Simulation summary

Calculations on LiLa2SbO6 (space group P21/c) with MACE-MPA-0 (machine-learned potential) yield a conventional cell volume of 264.0 Å³, a number of atoms in the cell of 20 and a volume per atom of 13.20 Å³.

Calculations on silver yttrium molybdate (space group P-3m1, no. 164) with r²SCAN+rVV10 yield a conventional cell volume (12 atoms) of 197.4 Å³ and a volume per atom of 16.45 Å³.

With revPBE, we obtain for NbRuSr<sub>2</sub>O<sub>6</sub> (space group I4/m, no. 87) a conventional cell volume of 260.8 Å³ and a number of formula units Z of 2.

Calculations on Pt<sub>5</sub>PdTi<sub>2</sub> (space group Pbam, no. 55) with r2SCAN yield a conventional cell volume of 240.2 Å³ and a number of formula units Z of 2.

With PET-OMAD-S (machine-learned potential), we obtain for ZrMoC2 (space group P4/mmm) a conventional cell volume of 45.26 Å³ and a number of atoms in the cell of 4.

Calculations on La2PdSi3 (space group Imm2) with r2SCAN yield a conventional cell volume (12 atoms) of 262.7 Å³.

With r2SCAN, we obtain for LiAs<sub>3</sub> (space group C2/m, no. 12) a conventional cell volume (8 atoms) of 159.2 Å³.

Calculations on Ni5GeAs (space group P4/mmm) with SevenNet-l3i5 (machine-learned potential) yield a conventional cell volume (Z = 1) of 85.94 Å³.

Calculations on Ag<sub>2</sub>Pd<sub>5</sub>Zr (space group I4/mmm, no. 139) with PBEsol yield a conventional cell volume of 250.1 Å³ and a number of atoms in the cell of 16.

With MACE-MPA-0 (machine-learned potential), we obtain for BeMg2O3 (space group Imm2) a conventional cell volume of 124.5 Å³ and a number of formula units Z of 2.

Calculations on ZnAl2O4 spinel (space group Fd-3m) with PET-OMat-S (machine-learned potential) yield a conventional cell volume (56 atoms) of 547.0 Å³.

Calculations on IrW<sub>7</sub> (space group Pm-3, no. 200) with OFR2 yield a conventional cell volume (8 atoms) of 125.4 Å³ and a volume per atom of 15.68 Å³.

With PBEsol, we obtain for IrNaRb<sub>2</sub>Br<sub>6</sub> (space group C2/m, no. 12) a conventional cell volume of 655.5 Å³ and a number of atoms in the cell of 20.

Calculations on LaRuPtGa2 (space group P4/nmm) with r2SCAN yield a conventional cell volume (10 atoms) of 193.5 Å³.

Calculations on copper scandium oxide (space group R-3m, no. 166) with PET-OMAD-S (machine-learned potential) yield a conventional cell volume (hexagonal axes) of 126.6 Å³, a number of atoms in the cell of 12 and a volume per atom of 10.55 Å³.

Calculations on NbGaSn2 (space group I-42d) with r²SCAN+rVV10 yield a conventional cell volume (16 atoms) of 351.8 Å³.